{"compound": "Li2BaCd4", "space_group": "I4/mmm", "method": "r2SCAN, for the best-conducting or the mean polarisation", "lowest plasmon excitation energy (polarization-averaged or polarized along the best-conducting direction) [eV]": 8.38}
{"compound": "La2Pt4AlSi3", "space_group": "P-4m2", "method": "r2SCAN, for the best-conducting or the mean polarisation", "remark": "above a zero of ε1 at 2.08 eV that is too damped to count", "lowest plasmon excitation energy (polarization-averaged or polarized along the best-conducting direction) [eV]": 15.62}